Calculations on YGaP₂ [P4̄m2] with LDA yield a unit cell volume (4 atoms) of 97.49 Å³ and a volume per atom of 24.37 Å³.

With PBEsol, we obtain for BaScTe₃ [C2/m] a volume of the conventional unit cell (Z = 4) of 703.5 Å³ and a volume per atom of 35.18 Å³.

With r2SCAN, we obtain for Pd₈AuIn₂ [Immm] a unit cell volume of 364.4 Å³ and a number of formula units Z of 2.

Calculations on cobalt orthovanadate [R3̄m] with r²SCAN+rVV10 yield a unit cell volume (hexagonal axes) of 416.9 Å³, a number of atoms in the cell of 39 and a volume per atom of 10.69 Å³.

With HSE06, we obtain for β-Ga2Se3 [Cc] a unit cell volume (20 atoms) of 506.8 Å³.

With r2SCAN, we obtain for OsZn [R3̄m] a conventional cell volume (hexagonal axes) of 168.1 Å³ and a number of formula units Z of 6.

With HSE06, we obtain for TiGe [Pnma] a volume of the conventional unit cell (8 atoms) of 125.9 Å³.

Calculations on Sn3STe5 [R3] with rVV10 yield a unit-cell volume (hexagonal axes) of 843.4 Å³ and a number of atoms in the cell of 27.